DFT results

- InGa3AsP3 [Pmm2, orthorhombic]: hybrid DFT (HSE06) unit cell volume 177.7 Å³, number of formula units Z 1
- Pt6Cu2Zn [Fmmm]: MACE-MPA-0 (machine-learned potential) unit cell volume 526.0 Å³, number of formula units Z 4, volume per atom 14.61 Å³
- PaMnGe [Pnma]: DFT (r2SCAN) unit cell volume (Z = 4) 227.6 Å³, volume per atom 18.97 Å³
- Zr-Fe-Cu compound Zr2Fe2Cu [C2/c, monoclinic]: DFT (r2SCAN) unit cell volume 308.2 Å³, number of atoms in the cell 20
- Mg2Zn2S3Te [Cmmm, orthorhombic]: PET-OMat-S (machine-learned potential) unit cell volume 309.2 Å³, number of formula units Z 2
- Co2Pt2PdNi [C2/m]: MACE-MPA-0 (machine-learned potential) unit cell volume (12 atoms) 161.3 Å³
- GaAlSb2 [P-4m2]: PET-OMat-S (machine-learned potential) unit cell volume 120.6 Å³, number of formula units Z 1
- zirconium tin oxide ZrSnO3 [R-3, rhombohedral]: r2SCAN+rVV10 unit cell volume (hexagonal axes) 517.8 Å³, number of formula units Z 6, volume per atom 17.26 Å³